Computed values

Formula  Symmetry  System  Functional  Remark  Result
tetragonal Fe₄Al₂GeSi  P4/mmm, tetragonal  double counting: fixed, bands: r2scan, kelvin: 600  r2SCAN+DMFT at 600 K with a fixed double counting  -  proportion of states on the magnetic ions at the poorer edge of the DMFT band gap, defined as 0 if the gap is absent or set by a broad band 0.00 %
rhombohedral LaLiSTe  R3̄m, rhombohedral  -  r2SCAN  -  heat of formation -1.9 eV/atom
ZrNbInC  P-3m1  -  MACE-MPA-0 (machine-learned potential)  -  average volume per atom 17 Å³ per atom
cubic Ba₂PbUO₆  Fm3̄m, cubic  -  r2SCAN with spin–orbit coupling  The undoped crystal's own electrons and holes change the coefficient by 10 μV/K or more up to 10¹⁸ per cm³ at 900 K, and the second set's often at heavier doping and lower temperature too. Those values hang on the gap, and on giving electrons and holes the same relaxation time. r2SCAN usually makes a gap too narrow. HSE06 gives these bands a gap of 2.46 eV  ni at 600 K 7.1e+16 cm⁻³; ni at 900 K 3.4e+18 cm⁻³
Y3RhIr2Ga2Sn  Amm2  -  r2SCAN  -  wavelength of the dip in R(λ) 590 nm; reflectivity at the dip 42 %
cubic MgZn₃Se₄  P4̄3m, cubic  -  HSE06  -  theoretical band gap 2.7 eV
orthorhombic NbCo₂B₄  Immm, orthorhombic  -  HSE06  without LO-TO splitting  maximum zone-center phonon frequency (no LO-TO splitting) 833 cm⁻¹
tetragonal Zn₂GeO₄  I4̄2m, tetragonal  cell parameters taken from Zn₂SiO₄  r2SCAN  -  lowest ω_opt(Γ) (< 0 if imaginary) 140.2 cm⁻¹